The Mössbauer hyperfine parameters of 155Gd in Gd3WO6Cl3 (P6_3/m) was studied in r2SCAN, where its isomer shift δ at the Gd site referred to a source embedded in SmPd3 equals 0.63 mm/s, its Mössbauer quadrupole coupling of gadolinium equals -1.28 mm/s, its principal EFG component Vzz at the Gd site equals -2.92 ×10²¹ V/m² and its EFG asymmetry (Gd) equals 0.45.